Formula	Space group	Case	Theory	Remark	Result
CaMg2P2	P-3m1	-	PBEsol	-	Voigt–Reuss–Hill shear modulus 43.51 GPa; Young's modulus (Voigt–Reuss–Hill average) 105.2 GPa; elastic stiffness constant C11 121.9 GPa; elastic stiffness constant C12 40.44 GPa; elastic stiffness constant C13 30.44 GPa
MgBe2Te3	Cc	-	r2SCAN+rVV10 and r2SCAN	-	main Raman peak position 130 cm^-1; percentage share of the strongest Raman line in the spectrum's area 21; differential Raman cross section per unit volume of the strongest line 160 ×10⁻⁹ per cm per sr; sum of the scattering efficiencies of all Raman lines 780 ×10⁻⁹ per cm per sr; Tr(ε∞)/3 6.28
AgIn2Sn2	I4mm, #107	(110) surface plane, slab thickness = 11.5 Å	HSE06	doubtful: it includes the strain energy of another functional's geometry	surface energy γ 0.37 J m⁻²
Ta10Nb	C2/m, #12	-	r2SCAN	-	bulk modulus B0 200 GPa
KNbS2	P63/mmc, #194	CB electrons	HSE06 + spin-orbit coupling	-	S at carrier concentration 1e+18 cm⁻³ and T = 300 K -606 uV/K; S at carrier concentration 1e+19 cm⁻³ and T = 300 K -409 uV/K; S at carrier concentration 1e+20 cm⁻³ and T = 300 K -226 uV/K
Y6Rh2In	Immm	-	r2SCAN	-	lightness (L*) 79; a* -4; b* 5; CIELAB chroma C* 7
NbVO4	P2/c	-	r2SCAN+U and HSE06	-	clamped-ion dielectric permittivity ε(∞) 5.46; ionic dielectric constant ε_ion 20.2; optical refractive index 2.34; birefringence magnitude 0.122; reflectance in the transparent region below the gap 0.160; αel 9.36 Å³ per formula unit
Mg2Ga6Sn	Imm2, #44	-	r2SCAN	-	Ga 4s partial density of states at the Fermi level per eV per Ga atom 0.062; Ga 4p partial density of states at the Fermi level per eV per Ga atom 0.31; Sn 5s partial density of states at the Fermi level per eV per Sn atom 0.11; Sn 5p partial density of states at the Fermi level per eV per Sn atom 0.36
cubic PbSe(110) grown on orthorhombic BeAl2O4(010)	-	-	r2SCAN+rVV10 with HSE06 band edges	-	valence band step from BeAl2O4 to PbSe 3.90 eV; conduction band step from BeAl2O4 to PbSe -4.19 eV
Rb2PbPuBr8	P2/m, #10	-	r2SCAN+U	-	m(Pu) 4.05 μB
Fe4Ni3Pd	Pmma, #51	-	HSE06	-	theoretical band gap Eg 0.00 eV
BaCF	C2/m, #12	-	HSE06	-	theoretical direct band gap 4.76 eV; theoretical SOC-corrected band gap 4.59 eV
CsLaCuCl5	C2/c, #15	-	r2SCAN+rVV10	-	mean atomic volume 32.2 Å3/atom
c-Si	-	-	r2SCAN	-	1D RMS atomic displacement (Si, 0 K) 4.8 pm; 1D RMS atomic displacement (Si, 300 K) 7.7 pm
KZn13	Fm-3c, #226	-	r2SCAN	-	DOS at EF 0.12 per eV per atom
YPtCuSi2	I-4m2, #119	-	r2SCAN	-	formation energy per atom -0.90 eV atom⁻¹
cubic Mo3Ge(100) on top of tetragonal Ba2ZrS4(001)	-	-	r2SCAN+rVV10 with HSE06 band edges	this method failed a lab check: a barrier's change between two metals on one substrate	n-SBH -1.21 eV; p-SBH 2.58 eV
Sr2PdSi2	C2/m	-	r2SCAN	-	Drude plasma energy ħΩ_p 2.62 eV; RMS Fermi velocity 3.38 ×10⁵ m/s; product of resistivity and mean free path 27.1 ×10⁻¹⁶ Ω m²; smallest intraband plasma frequency 1.05 eV; maximum plasma energy ħω_p 3.26 eV; product of resistivity and electron mean free path along the most favourable axis 19.4 ×10⁻¹⁶ Ω m²
FeSi-type RuSi	-	-	PBEsol+DMFT	-	largest persistent d-electron local moment in the paramagnet 0.032 μB; maximum instantaneous local moment of a d shell 1.419 μB
V0.25Al1.75O3	R-3c, #167	configurationally random alloy	r2SCAN+U	-	ΔH_mix 19.4 meV atom⁻¹; symmetric Margules parameter W 0.443 eV per shared site; mass density 4.11 g/cm³; deviation from Vegard's law, (V − V_Vegard)/V_Vegard 0.3 %
La2Au3GaGe4	P-4m2, #115	-	r2SCAN	-	total DOS at the Fermi energy calculated with SOC 0.21 per eV per atom
Mg3Pt3Zn2	Immm	-	r2SCAN	-	second-order elastic constant C44 74.5 GPa; second-order elastic constant C55 83.2 GPa; second-order elastic constant C66 80.3 GPa
LaGaSe2	P21	at 2 GPa	HSE06	-	lowest zone-centre optic mode frequency (negative when imaginary) 45.01 cm^-1
MgFeCl6	R-3, #148	-	BLYP	doubtful: the average over energy may be far from the value at the Fermi level itself, and can even change the other way	electronic DOS in a window of about ±0.2 eV centered on the Fermi energy 0.663 states/eV per atom; spin polarization ratio near the Fermi energy 89.16 %